At the r²SCAN level, Ni6GeAs [P4/mmm, #123] shows a Ni 3d projected DOS at the Fermi level (states/eV per Ni atom) of 0.60, a Ge 4s projected DOS at the Fermi level (states/eV per Ge atom) of 0.016, a Ge 4p projected DOS at the Fermi level (states/eV per Ge atom) of 0.18, an As 4s projected DOS at the Fermi level (states/eV per As atom) of 0.024 and an As 4p projected DOS at the Fermi level (states/eV per As atom) of 0.49.

According to r²SCAN+rVV10 with HSE06 band edges, a H interstitial defect (H_i) in RbBSe3 [P21/c, #14] (under the most favorable growth conditions for the defect) has a formation energy (EF = Eg/2) of 1.17 eV.

According to r²SCAN+rVV10, LaAgTeSe [R-3m, #166] has an ab-plane effective electron mass of 0.74 mₑ and an electron effective mass along the c axis of 0.98 mₑ.

At the r²SCAN level, BaCdGe [P63/mmc, #194] shows a R(450 nm) of 38 %, a R(550 nm) of 44 %, a R(633 nm) of 50 % and a R(650 nm) of 51 %.

According to HLE17, Co substituting for B in CuBS2 [I-42d] (1 in 10) has a total magnetic moment per cell of 2.029 μ_B and a highest spin moment of any atom of 2.117 μ_B.

At the r²SCAN+rVV10 level, the BaTe2(210) surface [Pnma, #62] (terminated by Ba over 2 Te) shows a scalar surface stress ½ Tr f (positive if tensile) of 0.4 N/m.

According to r²SCAN+rVV10, La4AuSeS2 [P2/m, #10] has an absorption cross section per particle volume (C_abs/V) for a small sphere immersed in water, 400 to 700 nm of 28 μm²/μm³ and an absorption cross section per particle volume (C_abs/V) for a small sphere immersed in water, 700 to 1350 nm of 9.4 μm²/μm³.

At the r²SCAN level, ZrIrP [Pnma, #62] shows a shear modulus μ of 110 GPa, an elastic modulus of 284 GPa, a Poisson's ratio ν of 0.30, a mass density of 11.3 g/cc, a bulk modulus B of 232 GPa and an elastic anisotropy (universal index) of 0.26.

At the HSE06 level, SiGeO4 [I-4, #82] shows a computed band gap of 6.83 eV.

According to r²SCAN, Y3CoGa3Si2 [P-62m, #189] has a mean Bader charge on yttrium atoms of 1.57 e, a mean Bader charge on cobalt atoms of -0.82 e, a mean Bader charge on gallium atoms of -0.28 e and a mean Bader charge on silicon atoms of -1.53 e.

At the HSE06 level, Ag3TaBr2Cl6 [C2/m, #12] shows a computed lowest direct bandgap of 2.21 eV, a computed electronic band gap Eg with SOC included of 2.09 eV and a computed min. direct gap (incl. SOC) of 2.11 eV.

At the r²SCAN level, MnFe2NiN [P4/mmm, #123] shows a DOS(EF) of 0.59 per eV per atom.

According to r²SCAN, MgCu6Al8 [R-3, #148] has an absorption cross section per particle volume (C_abs/V) for a small sphere immersed in water, 400 to 700 nm of 8.6 μm²/μm³ and an absorption cross section per particle volume (C_abs/V) for a small sphere immersed in water, 700 to 1350 nm of 5.8 μm²/μm³.

At the r²SCAN+rVV10 level, AuPS2 [Pm] shows an ω_max of 618 cm-1, a highest zone-center longitudinal optical phonon frequency of 613 cm-1, an average phonon frequency ⟨ω⟩ of 241 cm-1, a ΘD from the first moment of the phonon DOS of 463 K, a largest gap in the phonon spectrum of 7 cm-1 and a zero-point vibrational energy of 44.8 meV atom⁻¹.

According to r²SCAN, ScZr2Zn3 [P4/mmm, #123] has a V/N of 18.4 Å³/atom.

According to HSE06, Ba2InGaS5 [Cmc21, #36] has a computed lowest direct bandgap of 2.68 eV and a computed electronic band gap Eg with SOC included of 2.66 eV.

At the HSE06 level, Pt3TeS8 [R-3m, #166] shows a computed energy band gap of an isolated layer of 1.06 eV.

According to r²SCAN, Sc6HfIn [P4/mmm, #123] has a plasma energy ħω_p of 2.09 eV, a square root of the mean-square Fermi velocity of 2.08 ×10⁵ m/s, a resistivity–mean free path product (ρλ) of 26.0 ×10⁻¹⁶ Ω m², a min. plasma freq. of 1.88 eV, a maximum Drude plasma frequency of 2.44 eV and a product of bulk resistivity and mean free path (ρ0λ) along the optimal axis of 21.8 ×10⁻¹⁶ Ω m².

According to r²SCAN, SrMg2InSi [I4mm, #107] has an elastic constant C11 of 84.5 GPa, an elastic constant C12 of 27.4 GPa, an elastic constant C13 of 25.0 GPa, an elastic constant C33 of 102 GPa, an elastic constant C44 of 43.6 GPa and an elastic constant C66 of 33.6 GPa.

According to r²SCAN, Ti3Pt2Zn2 [Cmmm, #65] has a plasma energy ħω_p of 3.38 eV, a square root of the mean-square Fermi velocity of 3.71 ×10⁵ m/s, a resistivity–mean free path product (ρλ) of 17.4 ×10⁻¹⁶ Ω m², a min. plasma freq. of 2.13 eV, a maximum Drude plasma frequency of 4.13 eV and a product of bulk resistivity and mean free path (ρ0λ) along the optimal axis of 11.8 ×10⁻¹⁶ Ω m².

At the r²SCAN level, CdZnS2 [P-4m2, #115] shows a compression modulus of 69 GPa.

At the r²SCAN+rVV10 with HSE06 band edges level, a Se-on-Cd antisite (SeCd) in Cd4Te3Se [R3m, #160] (Wyckoff position 3a (0, 0, 0.74)) (remark: further charges may be stable) shows a 0–0 transition energy for electron capture starting from charge state +1 of 1.03 eV, a Franck-Condon shift dFC for capture of an electron by a center of charge +1 of 0.53 eV, a mean energy of the phonons coupled to electron capture by a center of charge +1 of 16 meV, a classical nonradiative multiphonon (NMP) barrier for electron capture in charge state +1 of 0.12 eV, a free-to-bound emission peak (radiative electron capture, initial q = +1) of 0.50 eV and a FWHM at room temperature of the luminescence from electron capture by a centre of charge +1 of 0.40 eV.

At the HSE06 level, ZnTe [P63mc, #186] (1 GPa) shows a frequency of the lowest Γ-point optical mode (negative values denote imaginary frequencies) of 26.46 cm-1.

At the r²SCAN level, Tb2O3 [Ia-3] shows a heat capacity per unit mass at constant volume and 298 K of 0.279 J/g·K.

At the r²SCAN+U level, Lu2Cu2O5 [Pna21] shows a largest local moment of 0.67 μ_B, a magnetisation μ0M of 0.00 T and an energy of the lowest non-ferromagnetic order relative to the ferromagnetic state of -1 meV per magnetic atom.

At the r²SCAN + spin-orbit coupling level, LiSi [I41/a, #88] (remark: The undoped crystal's own electrons and holes change the coefficient by 10 μV/K or more up to 10¹⁹ per cm³ at 300 K, up to 10²⁰ at 600 K and up to 10²⁰ at 900 K, and the second set's often at heavier doping and lower temperature too. Those values, of which some even have their sign reversed, hang on the gap, and on giving electrons and holes the same relaxation time. r2SCAN usually makes a gap too narrow. HSE06 gives these bands a gap of 0.23 eV) shows an intrinsic thermopower at room temperature of -60 uV/K, an intrinsic thermopower at 600 K of -38 uV/K and an intrinsic thermopower at 900 K of -26 uV/K.

At the r²SCAN+rVV10 with HSE06 band edges level, C at the O position (CO) in PtOF2 [Pca21, #29] (reservoirs: phases into which the host would decompose) (remark: further charges may be stable) shows a formation energy at the VBM for charge state 0 of 4.39 eV.

According to HSE06, the EuIr2Si2(100) surface [I4/mmm, #139] (film 4.1 angstroms in thickness) has a magnetization M of 1.39 μB per atom.

According to r²SCAN, CoPt3 [Pm-3m] (+3% biaxial strain in the (001) plane) has a frequency of the lowest Γ-point optical mode (negative values denote imaginary frequencies) of 93.02 cm-1.

According to HSEsol, the MoAl(110) surface [Fd-3m, #227] (film 8.7 angstroms in thickness) has a computed band gap of 0.00 eV.

At the HSE06 level, InAl3As2P2 [P3m1, #156] (uniaxially strained by -0.5% along [11-20]) (remark: doubtful) shows an electron effective mass m* of 0.35 mₑ.

According to r²SCAN+rVV10, a film of c-BN(110) on Pd(100) (remark: this method missed its lab check) has a zero-frequency relative permittivity of the film in the normal direction of 7.14.